Simulation summary

crystal & symmetry & method & Pt–Ge nearest-neighbor distance [Å] & d$_{NN}$(Ge–Ge) [Å] \\
\hline
Pt$_{2}$Ge$_{3}$ & Pnma, orthorhombic & DFT-r2SCAN & 2.50 & 2.52 \\